First-principles data

1. GeSi₂ in P3m1: SevenNet-l3i5 (machine-learned potential) cell volume 128.5 Å³, number of formula units Z 2
2. ZrWCoSi₂ in I-4m2: DFT (PBEsol) cell volume 149.2 Å³, number of atoms in the cell 10, volume per atom 14.92 Å³
3. Fr2PtO2 in I4/mmm: r2SCAN+rVV10 cell volume (10 atoms) 284.5 Å³, volume per atom 28.45 Å³
4. Dy2Ni6Ge3 in P-62m: DFT (PBE) cell volume 168.2 Å³, number of atoms in the cell 11
5. Zr₂Si₂TeSe in P4mm: PET-OMAD-S (machine-learned potential) cell volume 117.1 Å³, number of formula units Z 1
6. TaRhIrAl in Pmmm: HSEsol cell volume 58.23 Å³, number of formula units Z 1
7. La₄Pb₂O in I4/mmm: DFT (r2SCAN) cell volume 425.5 Å³, number of atoms in the cell 14
8. GeBiTe₂Se in C2: BEEF-vdW cell volume 715.3 Å³, number of formula units Z 4
9. Zn₃SeTe₂ in P3m1: DFT (r2SCAN) cell volume 159.5 Å³, number of formula units Z 1
10. Ge₃Pb₅ in P-43m: DFT-LDA cell volume (8 atoms) 260.4 Å³
11. hexagonal close-packed Tc: DFT (PBEsol) cell volume (2 atoms) 27.94 Å³
12. AuAl in Fd-3m: revPBE cell volume (Z = 8) 288.5 Å³
13. CsCl-type HfRu: DFT (PBEsol) cell volume (Z = 1) 32.87 Å³, volume per atom 16.43 Å³
14. LiFeF3 in Cmc21: DFT (r2SCAN) cell volume (Z = 4) 220.8 Å³
15. tetragonal PdO: RPBE cell volume (Z = 2) 53.36 Å³, volume per atom 13.34 Å³
16. ZrIn₃ in I4/mmm: DFT (r2SCAN) cell volume (16 atoms) 356.5 Å³
17. MnPtBr6 in R-3: DFT (r2SCAN) (remark: not the ground state) cell volume (hexagonal axes, Z = 3) 635.4 Å³
18. PdPtCl₆ in R-3: hybrid DFT (HSE06) cell volume (hexagonal axes) 526.5 Å³, number of atoms in the cell 24
19. Ba₃SrCl₈ in Pm-3m: DFT (PBEsol) cell volume (12 atoms) 365.5 Å³
20. MgAuAs in Pnma: r2SCAN+rVV10 cell volume (12 atoms) 227.8 Å³
21. SrAuIn in P-1: HISS cell volume (6 atoms) 162.1 Å³
22. CaPdAl₂ in Cmcm: DFT (r2SCAN) cell volume (Z = 4) 320.2 Å³, volume per atom 20.01 Å³
23. Ta3Mn8Al5 in P4/mmm: DFT (r2SCAN) cell volume 232.2 Å³, number of formula units Z 1
24. CS₂ in Cmce: r2SCAN+rVV10 cell volume 302.9 Å³, number of formula units Z 4
25. Ga4NAs3 in Pmm2: GFN1-xTB (tight binding) cell volume (8 atoms) 165.6 Å³
26. SnGe₃Te₄ in Cm: DFT (r2SCAN) cell volume 467.7 Å³, number of formula units Z 2
27. Hg₄TeSe₃ in P-43m: PBEsol+D3 cell volume 235.9 Å³, number of atoms in the cell 8
28. Rb₂Hg₂PdBr₂Cl₆ in C2/m: r2SCAN+rVV10 cell volume (Z = 2) 724.4 Å³, volume per atom 27.86 Å³
29. Pb3Zn3TeS2Se3 in P31m: DFT-LDA cell volume (Z = 1) 334.4 Å³, volume per atom 27.86 Å³
30. PI3·H2O in Cm: r2SCAN+D4 cell volume (Z = 2) 375.9 Å³, volume per atom 26.85 Å³
31. La₄LuZr₃Bi₂Sb₂ in C2: DFT (PBEsol) cell volume (Z = 2) 674.6 Å³
32. Hf₂SnN in R-3m: mBEEF cell volume (hexagonal axes, Z = 3) 196.3 Å³